Computed values

At the PET-OMat-S (machine-learned potential) level, cubic MgPt6Zn (space group Fm-3m) shows a unit cell volume of 490.8 Å³ and a number of formula units Z of 4.